Calculated properties

PBEsol predicts that GaBr<sub>2</sub>I [No. 194] (remark: doubtful) has an ε<sub>∞</sub> (isotropic average) of 5.529 and a mean long-wavelength refractive index of 2.352.
r2SCAN gives tetragonal KN3 [I4/mcm] a band gap change under 1% in-plane tensile strain of 24 meV.
PBEsol on HSE06 bands+SOC predicts that ordered In<sub>0.5</sub>Ga<sub>0.5</sub>N [No. 115] (10 GPa) has an isotropically averaged electron mobility μ<sub>e</sub> at 300 K of 2393 cm2/V·s, an ab-plane electron mobility μ<sub>e</sub> at T = 300 K of 2461 cm2/V·s, a c-axis component of the electron mobility tensor at 300 K of 2259 cm2/V·s, a directionally averaged hole mobility at 300 K of 131.3 cm2/V·s, a hole mobility within the (001) plane at 300 K of 137.5 cm2/V·s and a μ<sub>h</sub> (∥ c, 300 K) of 119.0 cm2/V·s.
r2SCAN+rVV10 with HSE06 band edges predicts that a carbon-on-antimony substitution in CdAl<sub>4</sub>Sb<sub>4</sub>S [No. 160] (3a site (0, 0, 0.74), most favorable growth conditions for the defect) has a formation energy (E<sub>F</sub> = E<sub>g</sub>/2) of 2.06 eV.
r2SCAN gives Mn3GaN [Pm-3m] a calculated bandgap energy of 0.0 eV.
r2SCAN+rVV10 and r2SCAN predicts that Cu<sub>2</sub>MgSnTe<sub>4</sub> [No. 121] (remark: signs depend on the cell's orientation) has a piezoelectric charge constant (d<sub>14</sub>) of 2.6 pC/N and a piezoelectric charge constant (d<sub>36</sub>) of -0.1 pC/N.
r2SCAN predicts that NpNi4Hg [F-43m] has an abs(m<sub>spin</sub>) on Np (SOC) of 2.86 Bohr magnetons.
a photovoltaic cell's simulation (drift-diffusion, with HSE06's gap and AMSET on r2SCAN's bands) predicts that Ba2Sr2BiSbTe [P212121] has a fill factor (FF) under sunlight of 78 %, a short-circuit current per unit incident power under solar illumination of 269 mA/W and a V<sub>oc</sub> under sunlight of 0.78 V.